Computed values

Compound  Space group  System  Functional  Result  experiment
SrSiO3  Pm-3m  +1.5% axial strain in the [110] direction  PBEsol on HSE06 bands + SOC  isotropic average of the electron mobility at T = 300 K 333.3 cm²/(V s); electron mobility parallel to the applied stress at 300 K 344.3 cm²/(V s); mean transverse electron mobility (⊥ to the loading axis, 300 K) 327.8 cm²/(V s)  -
defect stannite ZnIn2Se4  I-42m  -  PBEsol on HSE06 bands + SOC  isotropic average of the electron mobility at T = 300 K 587.6 cm²/(V s); electron mobility perpendicular to the c axis at 300 K 627.9 cm²/(V s); electron mobility (∥ c, 300 K) 507.0 cm²/(V s); μ_h (300 K, directional average) 89.11 cm²/(V s); hole drift mobility μ_p (⊥ c, T = 300 K) 100.6 cm²/(V s); 300 K hole mobility along the crystallographic c axis 66.06 cm²/(V s)  ZnIn2Se4 (I-4): electron mobility = 35 cm²/(V s) (298 K, n-type, rough guide value); ZnIn2Se4 (defect chalcopyrite, I-4): electron mobility = 35 cm²/(V s) (298 K)
In4P3Sb  I-42m  -  PBEsol on HSE06 bands + SOC  isotropic average of the electron mobility at T = 300 K 6760 cm²/(V s); electron mobility perpendicular to the c axis at 300 K 6625 cm²/(V s); electron mobility (∥ c, 300 K) 7029 cm²/(V s); μ_h (300 K, directional average) 233.1 cm²/(V s); hole drift mobility μ_p (⊥ c, T = 300 K) 235.1 cm²/(V s); 300 K hole mobility along the crystallographic c axis 229.1 cm²/(V s)  -
AlN  -  -  PBEsol on HSE06 bands + SOC  isotropic average of the electron mobility at T = 300 K 855.7 cm²/(V s); electron mobility perpendicular to the c axis at 300 K 989.9 cm²/(V s); electron mobility (∥ c, 300 K) 587.4 cm²/(V s); μ_h (300 K, directional average) 72.48 cm²/(V s); hole drift mobility μ_p (⊥ c, T = 300 K) 27.58 cm²/(V s); 300 K hole mobility along the crystallographic c axis 162.3 cm²/(V s)  electron mobility = 425 cm²/(V s), electron mobility = 426 cm²/(V s), hole mobility = 14 cm²/(V s) (wurtzite, 300 K, intrinsic), hole mobility = 14 cm²/(V s) (298 K), hole mobility = 14 cm²/(V s) (wurtzite, highest value)